{"compound": "monoclinic CsPuF5", "space_group": "#15", "method": "DFT (r2SCAN)", "electron effective mass me* along the c direction [m0]": 6.2}
{"compound": "triclinic C2H6Cl3O2Ta", "space_group": "#2", "method": "r2SCAN+rVV10", "effective electron mass at 6° to the [110] direction [m0]": 19, "effective mass of electrons in the [1−10] direction [m0]": 24}
{"compound": "ZrTiMoO6", "space_group": "Pc", "method": "r2SCAN+U", "effective electron mass at 8° to the [10−1] direction [m0]": 0.55, "electron effective mass along the b axis [m0]": 1.9, "electron effective mass m* along a direction tilted 27° from the reciprocal axis a* [m0]": 3.4}
{"compound": "FrK2PtO2", "space_group": "Pnnm", "method": "DFT (r2SCAN)", "electron effective mass along the b axis [m0]": 4.1, "electron effective mass me* along the c direction [m0]": 9.3, "electron effective mass along a [m0]": 11}
{"compound": "orthorhombic LuScO3", "space_group": "#62", "method": "DFT (r2SCAN)", "electron effective mass me* along the c direction [m0]": 2.3, "electron effective mass along a [m0]": 2.5, "electron effective mass along the b axis [m0]": 3.3}
{"compound": "C12H12N10NiO4S2", "space_group": "P-1", "method": "r2SCAN+rVV10", "effective electron mass at 26° to the [110] direction [m0]": 3.5, "me* at 14° from b [m0]": 14}
{"compound": "monoclinic RbUTiO5", "space_group": "#15", "method": "r2SCAN+U", "electron effective mass m* along a direction tilted 6° from the reciprocal axis a* [m0]": 4.5, "electron effective mass along the b axis [m0]": 4.5, "electron effective mass along a direction 6° from [001] [m0]": 7.1}
{"compound": "monoclinic Cu3TiO4", "space_group": "#14", "method": "r2SCAN+U", "electron effective mass along a direction 10° from [001] [m0]": 3.7, "electron effective mass along the b axis [m0]": 8.8, "electron effective mass m* along a direction tilted 10° from the reciprocal axis a* [m0]": 31}
{"compound": "orthorhombic C6H4Cl2CoN2", "space_group": "#62", "method": "r2SCAN+rVV10", "electron effective mass along the b axis [m0]": 7.0}
{"compound": "orthorhombic K3AlSb2", "space_group": "#72", "method": "r2SCAN+rVV10", "electron effective mass me* along the c direction [m0]": 0.43, "electron effective mass along a [m0]": 0.50, "electron effective mass along the b axis [m0]": 0.60}
{"compound": "triclinic C16H20N8O8Zn", "space_group": "#2", "method": "r2SCAN+rVV10", "effective electron mass at 18° to the [011] direction [m0]": 4.5, "electron effective mass m* along a direction tilted 16° from the reciprocal axis a* [m0]": 5.6, "effective electron mass at 15° to the [1−11] direction [m0]": 11}
{"compound": "Cu[B(OH)4]Cl", "space_group": "P4/n", "method": "DFT (r2SCAN)", "electron mass m* in the basal (ab) plane [m0]": 22}
{"compound": "trigonal LiAc3Ti2O9", "space_group": "#164", "method": "DFT (r2SCAN)", "electron mass m* in the basal (ab) plane [m0]": 1.4, "electron effective mass me* along the c direction [m0]": 1.7}
{"compound": "monoclinic Li2Al2CrSbO8", "space_group": "#8", "method": "r2SCAN+U", "electron effective mass at 12° from c* [m0]": 0.83, "electron effective mass perpendicular to that direction [m0]": 0.67}
{"compound": "monoclinic Rb2AgSbS4", "space_group": "#14", "method": "r2SCAN+rVV10", "electron effective mass m* along a direction tilted 16° from the reciprocal axis a* [m0]": 0.46, "electron effective mass along the b axis [m0]": 0.48, "electron effective mass along a direction 16° from [001] [m0]": 0.58}
{"compound": "tetragonal SrC2", "space_group": "#139", "method": "DFT (r2SCAN)", "electron mass m* in the basal (ab) plane [m0]": 0.58, "electron effective mass me* along the c direction [m0]": 0.36}
{"compound": "TiF4", "space_group": "Pnma", "method": "r2SCAN+rVV10", "electron effective mass along the b axis [m0]": 3.2}
{"compound": "Bi6MgO4(AsO4)4", "space_group": "P-1", "method": "DFT (r2SCAN)", "effective electron mass at 16° to the [10−1] direction [m0]": 0.65, "effective electron mass at 2° to the [101] direction [m0]": 1.5, "electron effective mass m* along a direction tilted 4° from the reciprocal axis b* [m0]": 4.0}
{"compound": "orthorhombic Sr5Ge2Te2", "space_group": "#64", "method": "r2SCAN+rVV10", "electron effective mass me* along the c direction [m0]": 0.60, "electron effective mass along the b axis [m0]": 0.66, "electron effective mass along a [m0]": 1.2}
{"compound": "orthorhombic RbCaZnF6", "space_group": "#74", "method": "DFT (r2SCAN)", "electron effective mass me* along the c direction [m0]": 3.5, "electron effective mass along a [m0]": 24}
{"compound": "RbLiNpSe3", "space_group": "P21/m", "method": "r2SCAN+rVV10", "effective mass of electrons in the [101] direction [m0]": 12, "electron effective mass along the b axis [m0]": 19}
{"compound": "orthorhombic Rb2U2S5", "space_group": "#64", "method": "r2SCAN+rVV10", "electron effective mass along the b axis [m0]": 7.1, "electron effective mass me* along the c direction [m0]": 7.1}
{"compound": "2H-MoS2", "method": "r2SCAN+rVV10", "electron mass m* in the basal (ab) plane [m0]": 0.53, "electron effective mass me* along the c direction [m0]": 3.5, "observed": "MoS2 (P63/mmc): electron mass = 0.85 m_e (approximate, electron-doped surface layer, density of order 1e13 cm-2, ARPES)"}
{"compound": "Sc2Se3", "space_group": "C2/m", "method": "DFT (r2SCAN)", "electron effective mass m* along a direction tilted 33° from the reciprocal axis a* [m0]": 0.38, "electron effective mass along the b axis [m0]": 0.41, "electron effective mass along a direction 33° from [001] [m0]": 0.74}
{"compound": "orthorhombic Al4As2O9", "space_group": "#55", "method": "DFT (r2SCAN)", "electron effective mass along a [m0]": 0.60, "electron effective mass me* along the c direction [m0]": 0.69, "electron effective mass along the b axis [m0]": 1.7}
{"compound": "hexagonal ordered Rb2.5Na0.5As", "space_group": "#194", "method": "r2SCAN+rVV10", "electron mass m* in the basal (ab) plane [m0]": 0.17, "electron effective mass me* along the c direction [m0]": 0.14}
{"compound": "triclinic NaOs2Br8", "space_group": "#2", "method": "r2SCAN+rVV10", "effective electron mass at 5° to the [101] direction [m0]": 5.6, "electron effective mass m* along a direction tilted 9° from the reciprocal axis b* [m0]": 13, "effective electron mass at 13° to the [10−1] direction [m0]": 14}
{"compound": "triclinic C18H4F4N4S4", "space_group": "#2", "method": "r2SCAN+rVV10", "effective mass of electrons at an angle of 34° to the crystallographic a axis [m0]": 2.2, "effective electron mass at 17° to the [111] direction [m0]": 5.1}
{"compound": "tetragonal NbVO4", "space_group": "#88", "method": "r2SCAN+U", "electron mass m* in the basal (ab) plane [m0]": 1.3, "electron effective mass me* along the c direction [m0]": 45}
{"compound": "tetragonal NpOCl3", "space_group": "#136", "method": "r2SCAN+rVV10", "electron effective mass me* along the c direction [m0]": 2.5}
{"compound": "orthorhombic Ba2La4CuPtO10", "space_group": "#65", "method": "DFT (r2SCAN)", "electron effective mass along the b axis [m0]": 12, "electron effective mass me* along the c direction [m0]": 35}
{"compound": "monoclinic AgMgCl4", "space_group": "#14", "method": "r2SCAN+rVV10", "effective electron mass at 11° to the [10−1] direction [m0]": 7.0, "electron effective mass along the b axis [m0]": 12, "electron effective mass m* along a direction tilted 30° from the reciprocal axis a* [m0]": 15}